hcp Lu by MS2 -> volume of the conventional unit cell (2 atoms) 55.22 Å³
HgBiO₂I (P4mm, tetragonal) by rev-vdW-DF2 -> volume of the conventional unit cell 118.4 Å³, number of atoms in the cell 5
Zn₃CaS₂Se₂ (Amm2, orthorhombic) by HSE06 -> volume of the conventional unit cell 368.7 Å³, number of formula units Z 2, volume per atom 23.05 Å³
PdKCsI₃Cl (Pm, monoclinic) by r2SCAN -> volume of the conventional unit cell 299.4 Å³, number of formula units Z 1
NiCoPd₂ (P3m1, trigonal) by MACE-MPA-0 (machine-learned potential) -> volume of the conventional unit cell 53.65 Å³, number of atoms in the cell 4
AlLiS₂ (P-3m1, trigonal) by AM05 -> volume of the conventional unit cell (4 atoms) 63.04 Å³, volume per atom 15.76 Å³
ordered Ga₀.₆Al₀.₄P (Imm2, orthorhombic) by r2SCAN -> volume of the conventional unit cell (20 atoms) 407.7 Å³
CSi₃ (P-4m2, tetragonal) by MS-PBEl -> volume of the conventional unit cell 59.43 Å³, number of formula units Z 1
CH₄ (C2/c, monoclinic) by HSE06+D3 -> volume of the conventional unit cell (20 atoms) 180.2 Å³, volume per atom 9.009 Å³
CuSr₂Ge₂O₇ (P-42₁m, tetragonal) by HSE06 -> volume of the conventional unit cell (Z = 2) 360.8 Å³
Zr3AuZn2 (P4/mmm) by LDA -> volume of the conventional unit cell 106.2 Å³, number of atoms in the cell 6
ordered Sn₀.₅Si₁.₅C₃ (R3m, rhombohedral) by rev-vdW-DF2 -> volume of the conventional unit cell (hexagonal axes, 30 atoms) 326.5 Å³